- Zr5Al3N in P63/mcm, (21-30) surface: r2SCAN meta-GGA workfunction 4.46 eV
- Fm-3m Fe3Al(100) on Pbam PbZrO3(001): r2SCAN+rVV10 (remark: this method failed a lab check: work of separation) ideal work of separation 2.52 J m-2
- CoGa₃Mg in Pnma: r2SCAN meta-GGA imaginary part of the interband dielectric function at 3 eV 19, imaginary part of the interband dielectric function at 5 eV 7.9
- beta-gallium(III) oxide in C2/m, O–O defect pair (Oᵢ–Oᵢ): HSE06 hybrid DFT (remark: O_i–O_i(-4) may not be converged) binding energy for (Oᵢ-Oᵢ) (q = -4) from Oᵢ (q = -2) + Oᵢ (q = -2) (positive if bound) -0.11 eV
- AlFe₆Si₅ in Immm: r2SCAN meta-GGA reflectance at a wavelength of 450 nm 43 %, reflectance at a wavelength of 550 nm 50 %, reflectance at a wavelength of 633 nm 44 %, reflectance at a wavelength of 650 nm 44 %
- cubic BAs(111)B with a hexagonal La(0001) overlayer, coincidence cell 2: r2SCAN+rVV10 (remark: this method failed a lab check: work of separation) ideal work of separation 2.61 J m-2
- AlNi₂Sc₃ in Fd3̄m: r2SCAN meta-GGA unscreened intraband plasma energy 1.85 eV, energy of the lowest-lying plasmon 14.67 eV, quasi-static Q_LSPR (−ε_1/ε_2) at 633 nm 0.23, solar absorptance at zero transmittance 41 %, T_lum (film thickness 10 nm) 24 %, mean interband ε″ (800–2500 nm) 42
- Cl₁₁La₆Rh in C2/m: r2SCAN+rVV10 shifted to the HSE06 gap calculated energy difference ΔE (absorption onset minus band gap) 0.19 eV, absorption threshold for vertical transitions at α = 10 μm⁻¹ 1.57 eV, α at 589 nm (direct transitions only) 15 per μm, ideal solar cell efficiency for a 0.5 μm thick absorber with direct absorption only 28.0 %